La2O2(O2) (space group C2/m, #12), at a temperature of 600 K by r²SCAN -> median phonon MFP for thermal transport 14 nm, median group velocity of heat-carrying phonons 2.7 km s⁻¹, median phonon lifetime (heat-carrying modes) 4.9 ps